Simulation summary

TiTaB (space group Cmcm, orthorhombic); r²SCAN; V_zz(Ti) -0.73 ×10²¹ V/m²; asymmetry parameter η of the Ti EFG tensor 0.21; Ti NQCC (absolute value) 4.36 MHz; highest nuclear quadrupole resonance frequency of titanium 0.930 MHz; V_zz(Ta) -6.94 ×10²¹ V/m²; asymmetry parameter η of the Ta EFG tensor 0.84
MnPt2Au (space group P4/mmm); r²SCAN; V_zz(Mn) -1.04 ×10²¹ V/m²; asymmetry parameter η of the Mn EFG tensor 0.00; Mn NQCC (absolute value) 8.27 MHz; highest nuclear quadrupole resonance frequency of manganese 2.48 MHz
DyCuPb (space group P63mc); r²SCAN; V_zz(Cu) -0.13 ×10²¹ V/m²; asymmetry parameter η of the Cu EFG tensor 0.00; Cu NQCC (absolute value) 0.696 MHz; highest nuclear quadrupole resonance frequency of copper 0.348 MHz; V_zz(Pb) 15.5 ×10²¹ V/m²; asymmetry parameter η of the Pb EFG tensor 0.00
K4Na2TeO6 (space group P2_1/c, monoclinic); r²SCAN; V_zz(Na) -3.19 ×10²¹ V/m²; asymmetry parameter η of the Na EFG tensor 0.41; Na NQCC (absolute value) 8.02 MHz; highest nuclear quadrupole resonance frequency of sodium 4.12 MHz; V_zz(Te) 0.84 ×10²¹ V/m²; asymmetry parameter η of the Te EFG tensor 0.96
CaMgP (space group I4/mmm, tetragonal); r²SCAN; V_zz(Ca) -0.15 ×10²¹ V/m²; asymmetry parameter η of the Ca EFG tensor 0.00; Ca NQCC (absolute value) 0.144 MHz; highest nuclear quadrupole resonance frequency of calcium 0.031 MHz; V_zz(Mg) -0.98 ×10²¹ V/m²; asymmetry parameter η of the Mg EFG tensor 0.21
La3RuAg2 (space group P2/m); r²SCAN; V_zz(Ru) -2.96 ×10²¹ V/m²; asymmetry parameter η of the Ru EFG tensor 0.44; Ru NQCC (absolute value) 33.0 MHz; highest nuclear quadrupole resonance frequency of ruthenium 9.55 MHz
LiCdTeI (space group R3m, rhombohedral); r2SCAN+rVV10; V_zz(Li) -0.055 ×10²¹ V/m²; asymmetry parameter η of the Li EFG tensor 0.00; Li NQCC (absolute value) 0.053 MHz; highest nuclear quadrupole resonance frequency of lithium 0.027 MHz; V_zz(Cd) 9.79 ×10²¹ V/m²; asymmetry parameter η of the Cd EFG tensor 0.00
Ba2YAg3Bi4 (space group P-4m2, tetragonal); r2SCAN+rVV10; V_zz(Ba) -0.71 ×10²¹ V/m²; asymmetry parameter η of the Ba EFG tensor 0.20; Ba NQCC (absolute value) 4.06 MHz; highest nuclear quadrupole resonance frequency of barium 2.05 MHz; V_zz(Y) 0.45 ×10²¹ V/m²; asymmetry parameter η of the Y EFG tensor 0.00
MnSb4Se7 (space group Cm); r2SCAN+rVV10; V_zz(Mn) -3.81 ×10²¹ V/m²; asymmetry parameter η of the Mn EFG tensor 0.02; Mn NQCC (absolute value) 30.4 MHz; highest nuclear quadrupole resonance frequency of manganese 9.12 MHz
TiRh5Si (space group P4/mmm, tetragonal); r²SCAN; V_zz(Ti) -0.31 ×10²¹ V/m²; asymmetry parameter η of the Ti EFG tensor 0.00; Ti NQCC (absolute value) 1.83 MHz; highest nuclear quadrupole resonance frequency of titanium 0.392 MHz; V_zz(Si) 1.08 ×10²¹ V/m²; asymmetry parameter η of the Si EFG tensor 0.00
BaMg9Ag2 (space group I41/amd); r²SCAN; V_zz(Ba) -1.92 ×10²¹ V/m²; asymmetry parameter η of the Ba EFG tensor 0.00; Ba NQCC (absolute value) 10.9 MHz; highest nuclear quadrupole resonance frequency of barium 5.46 MHz; V_zz(Ag) 2.50 ×10²¹ V/m²; asymmetry parameter η of the Ag EFG tensor 0.58
Ca3Mg4 (space group P6_3/m, hexagonal); r²SCAN; V_zz(Ca) -1.04 ×10²¹ V/m²; asymmetry parameter η of the Ca EFG tensor 0.43; Ca NQCC (absolute value) 1.02 MHz; highest nuclear quadrupole resonance frequency of calcium 0.215 MHz
LaCuIn4 (space group Cmcm, orthorhombic); r²SCAN; V_zz(La) 4.11 ×10²¹ V/m²; asymmetry parameter η of the La EFG tensor 0.79; La NQCC (absolute value) 20.5 MHz; highest nuclear quadrupole resonance frequency of lanthanum 4.09 MHz; V_zz(Cu) -0.57 ×10²¹ V/m²; asymmetry parameter η of the Cu EFG tensor 0.79
ScHf2Pt2 (space group P4/mbm); r²SCAN; V_zz(Sc) 5.37 ×10²¹ V/m²; asymmetry parameter η of the Sc EFG tensor 0.00; Sc NQCC (absolute value) 28.6 MHz; highest nuclear quadrupole resonance frequency of scandium 6.12 MHz
hexagonal terbium hydroxide; r²SCAN; V_zz(O) 12.8 ×10²¹ V/m²; asymmetry parameter η of the O EFG tensor 0.05; O NQCC (absolute value) 7.91 MHz; highest nuclear quadrupole resonance frequency of oxygen 2.37 MHz; V_zz(H) 4.52 ×10²¹ V/m²; asymmetry parameter η of the H EFG tensor 0.01
CaYCuS3 (space group Pnma, orthorhombic); r²SCAN; V_zz(Cu) 1.56 ×10²¹ V/m²; asymmetry parameter η of the Cu EFG tensor 0.18; Cu NQCC (absolute value) 8.29 MHz; highest nuclear quadrupole resonance frequency of copper 4.17 MHz
C8H12ClN3O3S (space group P2_1, monoclinic); r2SCAN+rVV10; V_zz(S) -26.2 ×10²¹ V/m²; asymmetry parameter η of the S EFG tensor 0.54; S NQCC (absolute value) 44.0 MHz; highest nuclear quadrupole resonance frequency of sulfur 23.0 MHz; V_zz(Cl) 1.82 ×10²¹ V/m²; asymmetry parameter η of the Cl EFG tensor 0.82
FeGeSi30 (space group P1); r²SCAN; V_zz(Fe) 0.46 ×10²¹ V/m²; asymmetry parameter η of the Fe EFG tensor 0.78; V_zz(Ge) 1.60 ×10²¹ V/m²; asymmetry parameter η of the Ge EFG tensor 0.54; Ge NQCC (absolute value) 7.56 MHz; highest nuclear quadrupole resonance frequency of germanium 1.23 MHz
Rb2NaLiS2 (space group Ibam, orthorhombic); r2SCAN+rVV10; V_zz(S) 0.93 ×10²¹ V/m²; asymmetry parameter η of the S EFG tensor 0.39; S NQCC (absolute value) 1.55 MHz; highest nuclear quadrupole resonance frequency of sulfur 0.796 MHz
CaNiNb2N4 (space group Cmcm, orthorhombic); r²SCAN; V_zz(Ca) 2.93 ×10²¹ V/m²; asymmetry parameter η of the Ca EFG tensor 0.08; Ca NQCC (absolute value) 2.89 MHz; highest nuclear quadrupole resonance frequency of calcium 0.619 MHz; V_zz(Ni) -2.53 ×10²¹ V/m²; asymmetry parameter η of the Ni EFG tensor 0.58
ZrRh4Zn2Sn (space group P4/mmm); r²SCAN; V_zz(Zr) 1.50 ×10²¹ V/m²; asymmetry parameter η of the Zr EFG tensor 0.00; Zr NQCC (absolute value) 6.39 MHz; highest nuclear quadrupole resonance frequency of zirconium 1.92 MHz; V_zz(Rh) -3.55 ×10²¹ V/m²; asymmetry parameter η of the Rh EFG tensor 0.07
KNa3MoO5 (space group C2/m, monoclinic); r²SCAN; V_zz(K) 1.17 ×10²¹ V/m²; asymmetry parameter η of the K EFG tensor 1; K NQCC (absolute value) 1.71 MHz; highest nuclear quadrupole resonance frequency of potassium 0.985 MHz; V_zz(Mo) -14.8 ×10²¹ V/m²; asymmetry parameter η of the Mo EFG tensor 0.08
MnNi4Al (space group C2/m, monoclinic); r²SCAN; V_zz(Mn) -1.55 ×10²¹ V/m²; asymmetry parameter η of the Mn EFG tensor 0.48; Mn NQCC (absolute value) 12.4 MHz; highest nuclear quadrupole resonance frequency of manganese 3.56 MHz; V_zz(Al) -0.32 ×10²¹ V/m²; asymmetry parameter η of the Al EFG tensor 0.12
Hf4WZn3 (space group P4/mmm); r²SCAN; V_zz(W) 26.9 ×10²¹ V/m²; asymmetry parameter η of the W EFG tensor 0.00